compound & space group & case & theory & energy separation of unfilled surface states below the conduction-band bottom [eV] & tensile surface stress τ averaged over in-plane directions [N/m] \\
\hline
MgCa$_{3}$O$_{4}$(001) & No. 47 & top layer a half-occupied layer of CaO, then Ca & r2SCAN & 1.32 & 1.5 \\